rock-salt strontium monosulfide, biaxially strained by +4.5% in the (111) plane / PET-MAD-S 1.6+D3(BJ) (machine-learned potential) / energy relative to the unstrained cell: 30.96 meV/atom / mean in-plane stress, positive in tension: 3.857 GPa
ScB<sub>2</sub>C<sub>2</sub> (Pbcn, #60) / PBEsol, Reuss's bound at 300 K / Reuss bulk modulus at 300 K by PBEsol: 174.2 GPa
RuSi2P4 (Cm) / DFT (r2SCAN) / volume: 16 Å³/atom
Lu5Au2Te2 (Cmce) / r2SCAN+rVV10 / computed band gap: 0.0 eV